DFT results

Q: What does PBEsol give for monoclinic AsNiTa₂ (No. 11)?
A: The cell volume (Z = 2) is 120.2 Å³.

Task: estimate the revTPSS result for orthorhombic Ga₂Mg₄Sr (No. 65).
Answer: unit cell volume 329.7 Å³ and number of atoms in the cell 14

Q: What does r2SCAN+U give for trigonal CoO₆U₂ (No. 150)?
A: The volume of the unit cell (27 atoms) is 363.4 Å³.

Q: What does r2SCAN+U give for LiVMoO6 (Cm)?
A: The conventional cell volume (18 atoms) is 209.2 Å³.

Task: estimate the PBE result for tetragonal C₂TiZr (No. 123).
Answer: volume of the unit cell 46.91 Å³ and number of formula units Z 1

Q: What does PBEsol give for orthorhombic BaHg₂ (No. 74)?
A: The unit cell volume is 355.6 Å³, the number of atoms in the cell is 12 and the volume per atom is 29.63 Å³.

Task: estimate the r2SCAN result for monoclinic aluminum phosphate (AlPO₄) (No. 5).
Answer: unit-cell volume 620.3 Å³, number of atoms in the cell 36 and volume per atom 17.23 Å³

Task: estimate the GFN1-xTB (tight binding) result for rhombohedral Ga₅In₂P₇ (No. 160).
Answer: conventional cell volume (hexagonal axes) 977.2 Å³ and number of atoms in the cell 42

Task: estimate the r2SCAN result for Eu2O2(SO4) (I-42m).
Answer: volume of the unit cell 241.9 Å³, number of formula units Z 2 and volume per atom 13.44 Å³

Task: estimate the PBEsol result for HfTi2Ru4Al (Pmmm).
Answer: volume of the unit cell (Z = 1) 116.3 Å³ and volume per atom 14.53 Å³

Q: What does PET-OMAD-S (machine-learned potential) give for orthorhombic As₄GaP₄Sb₇ (No. 25)?
A: The volume of the conventional unit cell (16 atoms) is 369.5 Å³ and the volume per atom is 23.09 Å³.

Q: What does PBEsol give for tetragonal CdHgTe₂ (No. 115)?
A: The unit cell volume is 138.2 Å³ and the number of formula units Z is 1.

Task: estimate the r2SCAN+rVV10 result for Co4NiAl5 (P4/mmm).
Answer: unit cell volume (Z = 1) 112.9 Å³

Task: estimate the rVV10 result for trigonal S₂Se₂SnW (No. 156).
Answer: volume of the conventional unit cell (6 atoms) 134.1 Å³

Task: estimate the r2SCAN result for orthorhombic Ga₂NiZn (No. 63).
Answer: volume of the unit cell 224.2 Å³, number of atoms in the cell 16 and volume per atom 14.01 Å³

Q: What does r2SCAN+rVV10 give for monoclinic MgSe₅Sn₂ (No. 13)?
A: The conventional cell volume is 817.0 Å³ and the number of formula units Z is 4.

Task: estimate the PET-OMAD-S (machine-learned potential) result for ZrTaV4 (Cm).
Answer: conventional cell volume (Z = 8) 731.7 Å³

Q: What does SevenNet-0 (machine-learned potential) give for monoclinic Cu₂In₅ (No. 12) (remark: doubtful: it relaxed to a cell whose proportions differ from the given one's by over 8%)?
A: The cell volume is 312.0 Å³ and the number of atoms in the cell is 14.

Task: estimate the r2SCAN result for tetragonal CuIrRhW (No. 119).
Answer: cell volume V (Z = 2) 110.4 Å³

Q: What does r2SCAN give for triclinic BaRh₂S₆Si (No. 2)?
A: The volume of the conventional unit cell is 459.6 Å³, the number of atoms in the cell is 20 and the volume per atom is 22.98 Å³.

Task: estimate the PBEsol result for orthorhombic Ba₃OSn (No. 74).
Answer: cell volume 626.7 Å³ and number of atoms in the cell 20

Q: What does MACE-MPA-0 (machine-learned potential) give for rhombohedral ordered RuGe₀.₂₅Si₀.₇₅ (No. 146)?
A: The cell volume (hexagonal axes) is 325.3 Å³ and the number of atoms in the cell is 24.

Task: estimate the r2SCAN+SOC result for rhombohedral BiBrCa₂ (No. 166).
Answer: unit cell volume (hexagonal axes, Z = 3) 394.8 Å³

Q: What does PET-OMAD-S (machine-learned potential) give for ZrTiO4 (P-4m2)?
A: The cell volume is 62.32 Å³ and the number of atoms in the cell is 6.

Task: estimate the r2SCAN result for cattierite (cobalt disulfide).
Answer: volume of the conventional unit cell (12 atoms) 168.8 Å³

Task: estimate the PBEsol result for triclinic HfO₈TiZr₂ (No. 2).
Answer: unit cell volume 144.2 Å³ and number of formula units Z 1

Task: estimate the PBEsol result for ZnGe4O9 (C2).
Answer: volume of the unit cell 322.9 Å³, number of formula units Z 2 and volume per atom 11.53 Å³

Task: estimate the MACE-MPA-0 (machine-learned potential) result for monoclinic H₆LiNaO₁₂Si₄ (No. 9).
Answer: unit cell volume (96 atoms) 1052 Å³ and volume per atom 10.96 Å³

Q: What does MEAM (force field) give for rhombohedral CuPt₃ (No. 166)?
A: The conventional cell volume (hexagonal axes, 12 atoms) is 173.2 Å³.

Task: estimate the PET-OMat-S (machine-learned potential) result for Cs2SeBr6 (Fm-3m).
Answer: unit-cell volume (36 atoms) 1391 Å³

Q: What does PBE give for trigonal CGe₂Si₂Sn (No. 156)?
A: The unit cell volume (6 atoms) is 120.6 Å³.

Q: What does r2SCAN give for tetragonal Ca₄SbSi (No. 123)?
A: The volume of the unit cell is 191.7 Å³ and the number of atoms in the cell is 6.